DFT results

r2SCAN+rVV10 predicts that triclinic C22H22CuN8O4 [P-1, no. 2] has a volume of the conventional unit cell (Z = 1) of 547.2 Å³.
DFT-r2SCAN gives Na2Nb4O11 [R-3c] a volume of the conventional unit cell (hexagonal axes) of 1230 Å³ and a number of formula units Z of 6.
TM predicts that tetragonal Pb2TiO4 [I4/mmm, no. 139] has a volume of the conventional unit cell of 196.8 Å³, a number of atoms in the cell of 14 and a volume per atom of 14.06 Å³.
DFT-r2SCAN predicts that CoPdO4 [P2/m] has a volume of the conventional unit cell of 56.70 Å³ and a number of formula units Z of 1.
r2SCAN+rVV10 gives rhombohedral Na3Al13Te20 [R3, no. 146] a volume of the conventional unit cell (hexagonal axes, 108 atoms) of 3342 Å³.
r2SCAN+SOC gives trigonal Sr3Cu2Mg2P4 [P-3m1, no. 164] a volume of the conventional unit cell of 239.4 Å³, a number of atoms in the cell of 11 and a volume per atom of 21.76 Å³.
DFT-r2SCAN predicts that orthorhombic BaIrAs2 [Cmcm, no. 63] has a volume of the conventional unit cell of 367.5 Å³ and a number of formula units Z of 4.
DFT-HSE06 gives Magnéli phase V5O9 [P-1] a volume of the conventional unit cell (Z = 2) of 283.4 Å³.
DFT-HSE06 predicts that tetragonal RbCs2TeH [P4/mmm, no. 123] has a volume of the conventional unit cell of 199.5 Å³ and a number of atoms in the cell of 5.
DFT-PBE predicts that alpha-lithium aluminate [R-3m, no. 166] has a volume of the conventional unit cell (hexagonal axes) of 100.6 Å³ and a number of atoms in the cell of 12.
PET-OMat-S (machine-learned potential) gives tetragonal NiOsAl4B4 [P4/m, no. 83] a volume of the conventional unit cell of 101.8 Å³ and a number of formula units Z of 1.
r2SCAN+D3(BJ)-ATM predicts that tetragonal HfGeO4 (hafnium germanate) [P4/nbm, no. 125] has a volume of the conventional unit cell (Z = 2) of 121.7 Å³.
DFT-HSE06 gives BaLa2O4 [Fd-3m] a volume of the conventional unit cell (56 atoms) of 1146 Å³.
r2SCAN+D3(BJ) gives Y2Cl2IBr3 [P1] a volume of the conventional unit cell of 285.7 Å³, a number of formula units Z of 1 and a volume per atom of 35.72 Å³.
PET-OMat-S (machine-learned potential) predicts that monoclinic In4AlN3Sb2 [Cm, no. 8] has a volume of the conventional unit cell of 435.1 Å³ and a number of atoms in the cell of 20.
r2SCAN+rVV10 predicts that rhombohedral La2MnVO6 [R-3, no. 148] has a volume of the conventional unit cell (hexagonal axes) of 363.6 Å³ and a number of atoms in the cell of 30.
r2SCAN+rVV10+SOC predicts that ZnRhIn2 [P4/mmm] has a volume of the conventional unit cell (Z = 1) of 68.84 Å³ and a volume per atom of 17.21 Å³.
r2SCAN+rVV10 predicts that monoclinic AgCuCl2 [P2/m, no. 10] has a volume of the conventional unit cell (8 atoms) of 166.6 Å³.
DFT-PBEsol predicts that MnTe [F-43m] has a volume of the conventional unit cell (Z = 4) of 243.2 Å³.
DFT-r2SCAN gives rhombohedral Sr2Cu3 [R-3m, no. 166] a volume of the conventional unit cell (hexagonal axes, 15 atoms) of 464.5 Å³.
DFT-PBEsol predicts that CoCu2Al [Immm] has a volume of the conventional unit cell of 92.25 Å³ and a number of atoms in the cell of 8.
MACE-MPA-0 (machine-learned potential) gives cubic K3CoF6 (potassium hexafluorocobaltate(III)) [Fm-3m, no. 225] a volume of the conventional unit cell (Z = 4) of 703.0 Å³.
DFT-r2SCAN gives tetragonal VSiAs [P4/nmm, no. 129] a volume of the conventional unit cell of 85.44 Å³ and a number of atoms in the cell of 6.
r2SCAN+D3(BJ) gives monoclinic AlBiO3 [C2/m, no. 12] a volume of the conventional unit cell of 239.6 Å³ and a number of atoms in the cell of 20.
SevenNet-0 (machine-learned potential) gives tetragonal Fe2PdZn [P4/mmm, no. 123] (remark: not the ground state) a volume of the conventional unit cell of 55.76 Å³ and a number of formula units Z of 1.
DFT-r2SCAN gives hexagonal Rb2AgAuS2 [P-6m2, no. 187] a volume of the conventional unit cell of 161.5 Å³ and a number of atoms in the cell of 6.
PBE+U predicts that orthorhombic Mg7ZnSe8 [Cmmm, no. 65] has a volume of the conventional unit cell of 663.4 Å³ and a number of formula units Z of 2.
DFT-PBE gives Hg4S2SeTe [P3m1] (remark: doubtful) a volume of the conventional unit cell of 242.9 Å³ and a number of formula units Z of 1.
DFT-PBEsol gives orthorhombic Cd5Se2Te3 [Immm, no. 71] a volume of the conventional unit cell of 504.7 Å³ and a number of formula units Z of 2.
PET-OMAD-S (machine-learned potential) predicts that monoclinic ordered Zr0.5Ti0.5Si [P21/m, no. 11] has a volume of the conventional unit cell (8 atoms) of 127.8 Å³ and a volume per atom of 15.98 Å³.
DFT-PBE gives Y2Sc3AlN6 [Pmmm] a volume of the conventional unit cell of 147.5 Å³ and a number of atoms in the cell of 12.
PET-MAD-S 1.6 (machine-learned potential) gives cubic LaTiO3 [Pm-3m] a volume of the conventional unit cell (5 atoms) of 60.69 Å³ and a volume per atom of 12.14 Å³.